DFT results

At the DFT-r2SCAN level, Ca2FeGe2 [C2/m, #12] shows an average Bader volume of Ca of 14.6 Å³, an average Bader volume of Fe of 17.8 Å³ and an average Bader volume of Ge of 30.6 Å³.